1. CuAlSnSe<sub>4</sub> [I-4, #82], for T = 600 K: r2SCAN+rVV10 lattice thermal conductivity 2.3 W/(m K), isotopically pure lattice thermal conductivity 2.3 W/(m K), lattice thermal conductivity in 100 nm grains 1.5 W/(m K), lattice thermal diffusivity 1.4 mm²/s, isochoric heat capacity 1.66 MJ/(m³ K), heat capacity weighted anharmonic linewidth percent of frequency 3.7
2. FeP<sub>2</sub>TeO<sub>8</sub> [P-1, #2]: r2SCAN+U energy above hull 46 meV/atom, density 3.66 g/cm³, formation energy with spin-orbit coupling -1.979 eV/atom
3. terbium iron garnet (Tb<sub>3</sub>Fe<sub>5</sub>O<sub>12</sub>): r2SCAN+U shifted to the HSE06 gap onset of direct absorption at 10 per μm 4.14 eV, direct absorption at 589 nm 0.00 per μm, efficiency of an ideal solar cell 0.5 μm thick by direct absorption 0.2 %
4. NaAmMo<sub>2</sub>O<sub>8</sub> [I-4, #82]: HSE06 calculated band gap 3.4 eV
5. SrW<sub>4</sub>O<sub>12</sub> [Im-3m, #229]: r2SCAN+U absorption of a small sphere in water (400 to 700 nm) 2.7 μm²/μm³, absorption of a small sphere in water (700 to 1350 nm) 48 μm²/μm³
6. Bi<sub>2</sub>Sn<sub>3</sub>Te<sub>2</sub>S<sub>4</sub> [R-3m, #166]: r2SCAN+rVV10 layer electron affinity 4.50 eV, layer thickness between outermost nuclei 16.97 Å, layer strain when freed 0.0 %, layer spacing in the crystal 20.14 Å, shortest contact between layers 3.99 Å
7. La2ZnPdO6 [P21/c]: r2SCAN with spin–orbit coupling undoped Seebeck coefficient with scattering by density of states (900 K) -833 μV/K
8. K<sub>3</sub>MnCrO<sub>8</sub> [R3m, #160], Cr<sub>i</sub>: r2SCAN with HSE06 band edges (remark: further charges may be stable) transition level above valence band (+2/+1) 0.58 eV, transition level below conduction band (+2/+1) 1.46 eV
9. Bi<sub>2</sub>S<sub>2</sub>BrCl [Pmm2, #25]: r2SCAN+rVV10 calculated least direct gap 1.95 eV, calculated band gap with spin-orbit coupling 1.08 eV
10. Rb<sub>3</sub>Na<sub>2</sub>PuF<sub>9</sub> [P-3m1, #164]: HSE06 calculated least direct gap 3.86 eV
11. Ba<sub>2</sub>InO [Cmcm, #63]: r2SCAN+rVV10 energy of formation -1.6 eV/atom
12. Ag<sub>2</sub>ZnIn<sub>2</sub>S<sub>5</sub> [Cm, #8], Al<sub>Zn</sub>, growth conditions most conducive to defect formation: r2SCAN with HSE06 band edges formation energy with Fermi level at valence band top (charge +1) -0.46 eV, formation energy with Fermi level at valence band top (charge 0) 0.76 eV
13. SrLaPt2As2 [P-3m1]: r2SCAN permittivity at 633 nm (ε1) 0.74, permittivity at 633 nm (ε2) 8.5
14. Zr<sub>3</sub>Ta<sub>8</sub>C<sub>7</sub> [P-3m1, #164], (10-16) face: r2SCAN surface energy 2.3 J/m2
15. Cs<sub>3</sub>Rb<sub>2</sub>TlBr<sub>6</sub> [C2/m, #12]: r2SCAN with spin–orbit coupling valence spin splitting 0.00 meV, valence spin splitting coefficient α 0.00 eV Å, conduction spin splitting 0.00 meV, conduction spin splitting coefficient α 0.00 eV Å
16. Y<sub>5</sub>HfN<sub>6</sub> [C2/m, #12]: r2SCAN energy of formation -2.0 eV/atom